{"formula": "molybdenum thallium chloride (MoTlCl6)", "sg": "No. 225", "xc": "PBEsol", "remark": "another spin order may be lower", "total magnetic moment [μB/formula unit]": 1.00}
{"formula": "NiVTe2", "sg": "P-3m1", "xc": "r²SCAN+rVV10", "remark": "the magnetic order is undecided", "net magnetic moment [μB per formula unit]": 0.00}
{"formula": "yttrium scandium oxide (Y7ScO12)", "sg": "No. 15", "xc": "r2SCAN", "magnetic moment [μB/formula unit]": 0.00}
{"formula": "Al4As3P", "sg": "No. 215", "xc": "r2SCAN", "total spin moment [μB per formula unit]": 0.00}